Calculated properties

Ni3C [P6322] by r2SCAN meta-GGA => unit cell volume 76.42 Å³, number of atoms in the cell 8
Mo6Cs10N15 [R-3c] by r2SCAN meta-GGA => unit cell volume (hexagonal axes, 186 atoms) 4300 Å³, volume per atom 23.12 Å³
IrAlBr6 [C2] by r2SCAN+rVV10 => unit cell volume 424.6 Å³, number of formula units Z 2, volume per atom 26.54 Å³
SnPb3Se4 [P4/mmm] by GFN1-xTB (tight binding) => unit cell volume 199.9 Å³, number of formula units Z 1, volume per atom 24.99 Å³
AlTiN2 [P4/mmm] by DFT-LDA => unit cell volume 34.92 Å³, number of formula units Z 1
YAcNa2Te4 [P2/m] by PET-OMat-S (machine-learned potential) => unit cell volume 279.1 Å³, number of formula units Z 1, volume per atom 34.88 Å³
Al2Fe3Mn [P-3m1] by SevenNet-l3i5 (machine-learned potential) => unit cell volume 139.7 Å³, number of atoms in the cell 12, volume per atom 11.64 Å³
TlNbF8 [Amm2] by DFT (PBEsol) => unit cell volume 274.8 Å³, number of formula units Z 2